Calculated properties

Task: estimate the Stillinger-Weber (force field) result for rhombohedral ZnHg₂Cd₂S₅ (R3m, No. 160) (+1.5% biaxial strain in the (0001) plane).
Answer: lowest optical phonon frequency at Γ (imaginary shown as negative) 39.70 cm⁻¹

Task: estimate the r²SCAN+rVV10 result for triclinic HfKCl₁₄ (P1, No. 1).
Answer: E_form -1.00 eV/atom

Task: estimate the r2SCAN meta-GGA result for hexagonal GaV₄C₂As (P-6m2, No. 187).
Answer: E_form -0.59 eV/atom

Q: What does r²SCAN+SOC give for tetragonal Ga₄Rh₅Ti (P4/mmm, No. 123) (remark: doubtful: it includes the strain energy of another functional's geometry)?
A: The E_form is -0.76 eV/atom.